Crystal  Space group  Functional  Remark  Result
cuprite cuprous oxide  -  DFT-PBE  -  cell volume V (Z = 2) 80.71 Å³
HfBC  P$\bar{6}$m2  MACE-MPA-0 (machine-learned potential)  doubtful: it relaxed to a cell whose proportions differ from the given one's by over 8%  cell volume V 26.97 Å³; number of formula units Z 1
MgGa2Te4  I-4  DFT-r2SCAN  -  cell volume V (Z = 2) 457.1 Å³
silicon  -  SevenNet-0 (machine-learned potential)  -  cell volume V 163.1 Å³; number of atoms in the cell 8; volume per atom 20.38 Å³
MnNi$_4$In  P4/mmm  DFT-r2SCAN  -  cell volume V 148.6 Å³; number of atoms in the cell 12; volume per atom 12.38 Å³
Gd$_3$MoO$_6$  R$\bar{3}$  PET-OMat-S (machine-learned potential)  -  cell volume V (hexagonal axes) 907.0 Å³; number of atoms in the cell 60; volume per atom 15.12 Å³
manganese(II) bromide  P$\bar{3}$m1  r2SCAN+rVV10  -  cell volume V (Z = 1) 79.59 Å³; volume per atom 26.53 Å³
LaYMn$_2$O$_6$  R3  r2SCAN+U  -  cell volume V (hexagonal axes, 30 atoms) 354.0 Å³